First-principles data

Formula  Symmetry  System  Theory  Remark  Result
orthorhombic LaYRh2  Amm2  -  r2SCAN  -  DOS(EF) 0.26 per eV per atom
rhombohedral CsHoS2  R-3m  electrons in the conduction band  HSE06  -  maximum power factor per unit relaxation time (PF/τ) at 300 K 11 ×10¹⁰ W/(m K² s); maximum power factor per unit relaxation time (PF/τ) at 600 K 30 ×10¹⁰ W/(m K² s); maximum power factor per unit relaxation time (PF/τ) at 900 K 55 ×10¹⁰ W/(m K² s)
Ti4NiBe3  Im-3m  -  r2SCAN  -  formation energy from the elements -0.20 eV atom⁻¹
triclinic C14H14F3NO2  P-1  -  HSE06  -  theoretical band gap Eg 5.29 eV
monoclinic C16H13NO2S  Cc  -  r2SCAN+rVV10  -  number of 2p electrons per nitrogen atom in filled states 3.5; nitrogen 2p band centre (filled states only, valence band top at zero) -3.91 eV; number of 3p electrons per sulfur atom in filled states 3.8; sulfur 3p band centre (filled states only, valence band top at zero) -3.22 eV
cubic Nb6InAl  Pm-3  -  r2SCAN  -  number of 3p electrons per aluminum atom in filled states 2.2; DOS-weighted average of E − EF over occupied Al 3p states -2.51 eV
Tl4Tb3YS8  R-3m  -  r2SCAN+rVV10  4f levels left out  energy above the convex hull 0.0 meV/atom; volumetric mass density 6.58 g/cm^3; formation energy E_f calculated with spin–orbit coupling (SOC) -1.700 eV atom⁻¹
rhombohedral iron(III) fluoride  R-3  -  r2SCAN+U+rVV10  -  magnetic moment per atom 0.00 μ_B/atom
triclinic C16H12NiO12  P-1  -  r2SCAN+rVV10 and HSE06  -  εs 4.3
PtAuF6  R-3  at 4 GPa  vdW-DF-C09  doubtful: a missing or small moment may come from starting with too little spin, or none  density of states within about 0.2 eV of the Fermi energy 1.098 states/eV per atom
scandium aluminate perovskite  Pnma  600 K  r2SCAN  -  50% thermal conductivity accumulation frequency 114 cm⁻¹; 90% thermal conductivity accumulation frequency 427 cm⁻¹
rhombohedral Na2SrMnI6  R3  -  r2SCAN+U+rVV10 shifted to the HSE06 gap  -  static index of refraction (electronic only) 1.93; ε_inf 3.73; optical constant n at 589 nm 1.99; birefringence Δn at long wavelengths 0.003; Δn(589 nm) 0.004; Abbe number 22